First-principles data

Calculations on RbTl2BiF6 (P21/c) with DFT (r2SCAN) yield an energy of formation of -2.37 eV/atom.

Calculations on TiVPtS6 (Cm) (-2% biaxial strain in the (010) plane) with r2SCAN+D3(BJ) yield a net moment of 0.11 μB/atom.

With GAM, we obtain for orthorhombic CoRhTa2 (Pmmm, no. 47) a density of states within about 0.4 eV of the Fermi level of 1.015 states/eV per atom.

With RPA@r2SCAN, we obtain for tetragonal Li2IrHg (I4/mmm, no. 139) an energy of formation of -0.09 eV/atom.

With r2SCAN+rVV10, we obtain for monoclinic TiRhTe4 (C2/m, no. 12) a reflectance (450 nm) of 48 %, a reflectance (550 nm) of 42 %, a reflectance (633 nm) of 45 % and a reflectance (650 nm) of 45 %.

With hybrid DFT (HSE06), we obtain for tetragonal PaInTl2F8 (I-4m2, no. 119) a calculated least direct gap of 3.62 eV, a calculated band gap with spin-orbit coupling of 3.34 eV and a calculated least direct gap with spin-orbit coupling of 3.40 eV.

Calculations on pyrochlore Rh2Y2O7 with DFT (r2SCAN) yield a log moment slope with log volume of 0.04 and a hydrostatic bulk modulus of 209 GPa.

With DFT (r2SCAN), we obtain for orthorhombic Ga5AgLa6 (Immm, no. 71) a width of hyperbolic range of 0.00 eV and a mean interband ε2 from 800 to 2500 nm of 41.